ZnBe2F6 in C2/c, monoclinic by HSE => computed least direct gap 8.74 eV, computed band gap with spin-orbit coupling 8.53 eV
Zr4AuC2Sb in P-6m2, hexagonal by r²SCAN => shear modulus 49.8 GPa, Young's modulus 134 GPa, Poisson ratio 0.35, density 8.40 g/cm³, hydrostatic bulk modulus 147 GPa
Hf3Mo2Pt in P-3m1, trigonal by r²SCAN => field gradient Vzz (Mo) 2.08 ×10²¹ V/m², field gradient's asymmetry (Mo) 0.00, quadrupole coupling size (Mo) 1.11 MHz, highest NQR line (Mo) 0.332 MHz
MoAg in R-3m, rhombohedral by GGA-PBEsol => density of states within about 0.2 eV of the Fermi level 0.744 states/eV per atom, mean Fermi velocity 5.940 10⁵ m/s
AgAuTe in C2/m, monoclinic by r2SCAN+rVV10 => states at the Fermi level 0.11 per eV per atom
RhMn in R-3m, rhombohedral by HSE (remark: not the ground state; doubtful) => computed band gap 0.0 eV
AlN/AlGaN (Al fraction 0.125) interface grown on GaN(0001) by HSE06+SOC => electron barrier from the first layer into the second -1.22 eV, computed first layer's gap 5.08 eV, computed second layer's gap 3.47 eV
NaSnP in P6_3mc, hexagonal, absolute temperature 300 K by r2SCAN+rVV10 => median speed (heat carriers along the worst direction) 1.3 km/s, median lifetime (heat carriers along the worst direction) 13 ps